DFT results

## LiTiPtAl [No. 216]
DFT (PBEsol) results
shear modulus (Hill average): 89.33 GPa
Young's modulus (Hill average): 222.8 GPa
elastic constant C11: 216.3 GPa
elastic constant C12: 112.0 GPa
elastic constant C44: 128.1 GPa

## MgVSiO$_{5}$ [No. 1]
r2SCAN+U and HSE06 results
electronic permittivity: 3.76
ionic permittivity: 9.94
refractive index: 1.94
birefringence: 0.142
reflectance below the gap: 0.102
electronic polarisability: 9.42 Å³ per formula unit

## LiAgO$_{2}$ [No. 131]
DFT (r2SCAN) results
field gradient Vzz (O): -14.2 ×10²¹ V/m²
field gradient's asymmetry (O): 0.31
quadrupole coupling size (O): 8.80 MHz
highest NQR line (O): 2.59 MHz

## P4/nmm TmOI(001) on Pmc21 InGaN2(010) [wurtzite (10-10)]
r2SCAN+rVV10 results
work of separation: 0.33 J/m²
shortest distance across: 3.30 Å
interface dipole: -0.66 eV

## CdFe$_{3}$(CO$_{3}$)$_{4}$ [No. 1]
r2SCAN+U results
electron density of states mass: 0.95 m_e
effective density of conduction states at 300 K: 2.3e+19 per cm³
distance to the next conduction band of its spin: 0.63 eV
distance to the conduction bottom of the other spin: 0.00 eV
hole density of states mass: 19 m_e
effective density of valence states at 300 K: 2.1e+21 per cm³

## SrSc2O4 [Cmcm], at 600 K
DFT (r2SCAN) results
cubic forces at classical thermal displacements percent of harmonic: 20
four phonon percent of heat carrying phonons scattering: 10
tunnelling percent of conductivity: 15

## SrCuF$_{4}$ [No. 140]
hybrid DFT (HSE06) results
calculated least direct gap: 5.63 eV

## MgSiAsP [No. 9], O$_\text{P}$ defect, at the allowed chemical potentials that minimize its formation energy
r2SCAN with HSE06 band edges results
formation energy with Fermi level in mid gap: 2.13 eV

## C$_{2}$H$_{8}$Cl$_{2}$MnN$_{4}$O$_{2}$ [No. 45]
r2SCAN+rVV10 results
field gradient Vzz (Mn): -5.29 ×10²¹ V/m²
field gradient's asymmetry (Mn): 0.07
quadrupole coupling size (Mn): 42.2 MHz
highest NQR line (Mn): 12.6 MHz
field gradient Vzz (C): 2.78 ×10²¹ V/m²
field gradient's asymmetry (C): 0.13

## Ti2PdPtCu2Ga2 [P-4m2]
DFT (r2SCAN) results
interband ε2 (3 eV): 19
interband ε2 (5 eV): 11

## YMg$_{2}$Si$_{2}$ [No. 123]
DFT (r2SCAN) results
field gradient Vzz (Y): 0.97 ×10²¹ V/m²
field gradient's asymmetry (Y): 0.00
field gradient Vzz (Mg): 0.56 ×10²¹ V/m²
field gradient's asymmetry (Mg): 0.25
quadrupole coupling size (Mg): 2.68 MHz
highest NQR line (Mg): 0.795 MHz

## MgIrIn$_{4}$ [No. 51]
DFT (r2SCAN) results
reflectance (450 nm): 63 %
reflectance (550 nm): 62 %
reflectance (633 nm): 61 %
reflectance (650 nm): 61 %